Simulation summary

r2SCAN predicts that Mn2Al3 (P4132) has a mean E$_{vac}$ for a set of vacancies of 0.64 eV.